{"formula": "clinopyroxene magnesium metagermanate", "sg": "C2/c, No. 15", "case": "Ru_Ge center, site fraction 1/8", "xc": "HSE06", "unit-cell parameter a [Å]": 9.633, "lattice constant b [Å]": 8.988, "c lattice constant [Å]": 5.176, "avg. dopant–NN distance (4 neighbors) [Å]": 1.877, "atomic volume change ΔΩ/Ω0 [%]": 0.751}
{"formula": "Al2 Hf2 Zn1", "sg": "C2/m, No. 12", "xc": "r2SCAN", "reflectance at a wavelength of 450 nm [%]": 44, "reflectance at a wavelength of 550 nm [%]": 50, "reflectance at a wavelength of 633 nm [%]": 51, "reflectance at a wavelength of 650 nm [%]": 52}